At the r²SCAN+D4 level, La2CCl2 (space group P-3m1) shows a unit cell volume (5 atoms) of 131.8 Å³ and a volume per atom of 26.37 Å³.

At the revPBE+D3(BJ) level, rutile SnO2 (space group P42/mnm) shows a unit cell volume (Z = 2) of 75.14 Å³.

According to PET-OMAD-S (machine-learned potential), Na3YIn2S6 (space group C2/m) has a unit-cell volume of 510.0 Å³ and a number of atoms in the cell of 24.

According to GGA-PBEsol, Al6O (space group R-3m) has a unit cell volume (hexagonal axes, Z = 6) of 900.3 Å³ and a volume per atom of 21.44 Å³.

At the GGA-PBEsol level, YIn2GaAl3N7 (space group Cm) shows a unit cell volume of 358.9 Å³ and a number of atoms in the cell of 28.

According to MACE-MPA-0 (machine-learned potential), PtCu3 (space group I4/mmm) has a cell volume V of 103.8 Å³ and a number of formula units Z of 2.

According to GGA-PBE, GaAlO3 (space group R-3) has a cell volume V (hexagonal axes, 30 atoms) of 281.9 Å³.

At the BLYP level, RuP4 (space group C2221) shows a unit cell volume (20 atoms) of 339.1 Å³.

At the rigid-ion Morse (force field) level, Ba2TiSnO6 (space group P4mm) (remark: doubtful) shows a volume of the conventional unit cell of 134.1 Å³ and a number of formula units Z of 1.

According to EAM (force field), WCu3 (space group Fm-3m) has a unit cell volume of 213.0 Å³ and a number of formula units Z of 4.

At the SevenNet-0 (machine-learned potential) level, ordered Sr0.5Ca1.5Al2O5 (space group P1) shows a unit cell volume of 215.0 Å³ and a number of atoms in the cell of 18.

At the GGA-PBEsol level, PbTiO2S (space group P4/mmm) shows a volume of the unit cell of 75.52 Å³ and a number of formula units Z of 1.